Simulation summary

| Formula | Space group | Method | Result |
|---|---|---|---|
| Pt3Ag2Au4 | P-3m1 | r2SCAN+rVV10 | unit cell volume 146.9 Å³; number of formula units Z 1 |
| BiMnO(PO4) | P21/c | r2SCAN+U | unit cell volume 431.4 Å³; number of atoms in the cell 32 |
| LiPdSn2 | Fm-3m | r2SCAN+rVV10 | unit cell volume (Z = 4) 300.2 Å³; volume per atom 18.76 Å³ |
| NbW2CN2 | P-6m2 | DFT (PBEsol) | unit cell volume (6 atoms) 61.93 Å³; volume per atom 10.32 Å³ |
| TaPt5Si | P4/mmm | r2SCAN meta-GGA | unit cell volume 108.7 Å³; number of atoms in the cell 7 |
| CaMgAl | Imma | OFR2 | unit cell volume 284.6 Å³; number of formula units Z 4 |
| Ca4Bi6O13 | Amm2 | r2SCAN meta-GGA | unit cell volume (Z = 2) 749.8 Å³ |
| La4O | Pm-3m | r2SCAN meta-GGA | unit cell volume 140.9 Å³; number of formula units Z 1 |